Computed values

Task: estimate the HSE12s result for Cu$_{2}$CdSiS$_{4}$ (Pc).
Answer: unit-cell volume (16 atoms) 315.0 Å³

Q: What does GFN1-xTB (tight binding) give for Mo2S3Se (P3m1) (remark: doubtful: it relaxed to a cell whose proportions differ from the given one's by over 8%)?
A: The unit-cell volume is 110.7 Å³ and the number of atoms in the cell is 6.

Task: estimate the DFT-PBEsol result for Sn$_{3}$Ge$_{3}$C$_{2}$ (R3m).
Answer: unit-cell volume (hexagonal axes) 453.4 Å³ and number of formula units Z 3

Task: estimate the DFT-r2SCAN result for Sc$_{5}$GeTe$_{4}$ (I4/m).
Answer: unit-cell volume 495.0 Å³ and number of atoms in the cell 20

Task: estimate the vdW-DF2 result for Cu$_{3}$RhCo$_{2}$Al$_{6}$ (Cmmm).
Answer: unit-cell volume 324.6 Å³ and number of formula units Z 2

Task: estimate the LAK result for cubic sodium chlorate.
Answer: unit-cell volume 269.4 Å³ and number of formula units Z 4

Task: estimate the DFT-PBEsol result for Rb$_{3}$Tl$_{2}$InO$_{6}$ (C2/m).
Answer: unit-cell volume (Z = 2) 388.6 Å³

Task: estimate the r2SCAN+U+rVV10 result for ferrous chloride (Cmc2$_{1}$).
Answer: unit-cell volume (12 atoms) 259.6 Å³